formula & space group & system & theory & remark & formation energy [eV per atom] & measured \\
\hline
Co$_4$MgIn$_3$ & P4/mmm & - & PET-OMat-S (machine-learned potential) & - & 0.13 & - \\
BaSmAuTe3 & Cmcm & - & r2SCAN+rVV10 & - & -1.47 & - \\
potassium tetraborate (K$_2$B$_4$O$_7$) & P$\bar{1}$ & - & PBEsol & - & -2.46 & K2B4O7 (phase not stated): formation enthalpy -796.9 kcal/mol (polycrystal, 298 K, solution calorimetry) \\
Lu$_{0.125}$Sc$_{0.875}$VO$_4$ & I4$_1$/amd & configurationally random alloy & r²SCAN & - & -3.15 & - \\
Ba$_4$ZrOs$_3$O$_{12}$ & R$\bar{3}$m & - & r²SCAN & - & -2.37 & - \\
Sb2Sc2Se3Te3 & R3m & - & rev-vdW-DF2 & - & -0.85 & - \\
HfSiCSn & R3m & - & MS2 & doubtful: it includes the strain energy of another functional's geometry & 0.58 & - \\
La$_4$AgPdSn$_8$ & Cm & - & PET-OMat-S (machine-learned potential) & - & -0.67 & - \\
MgSc$_3$Pd$_2$ & P4/mmm & - & HSE06 & doubtful: it includes the strain energy of another functional's geometry & -0.72 & - \\
In$_4$Sn$_4$Bi$_3$Sb & P$\bar{4}$3m & - & PET-OMat-S (machine-learned potential) & - & 0.11 & - \\
CsCuAuVTe$_4$ & Pna2$_1$ & - & r2SCAN+rVV10 & - & -0.50 & - \\
YLuTa$_2$N$_4$ & P$\bar{3}$m1 & superlattice, 3/3 stacking & PBEsol & - & -1.69 & - \\
CeNiSi & I41md & - & r²SCAN & - & -0.73 & - \\
sulfur tetrabromide (SBr$_4$) & Ama2 & - & r2SCAN+rVV10 & - & -0.04 & - \\
Sc$_3$TaRh$_4$ & P4/mmm & - & r²SCAN & - & -0.88 & - \\
Mg$_2$RhIn & Cmcm & - & AM05 & - & -0.31 & - \\
Ga$_3$Ir$_4$As$_3$S$_6$ & R3 & - & r²SCAN & - & -0.53 & - \\
ErBiW$_2$O$_9$ & Pnma & - & revPBE & - & -2.19 & - \\
lithium metagermanate (Li$_2$GeO$_3$) & Cmc2$_1$ & - & r2SCAN+D4 & - & -2.16 & - \\
Ag$_2$Zn$_5$Al & I4/mmm & relaxed from I4mm & RPA@r2SCAN & - & 0.01 & - \\
Na$_3$AlAs$_2$ & Ibam & - & r²SCAN & - & -0.66 & - \\
Ca$_2$Pd$_4$Ge$_3$Sb & P$\bar{4}$m2 & - & r²SCAN & - & -0.69 & - \\
Nb$_3$SBr$_4$Cl$_3$ & P3m1 & - & r2SCAN+rVV10 & - & -1.40 & - \\
FeNi6Sb & P-6m2 & - & r²SCAN & - & -0.05 & - \\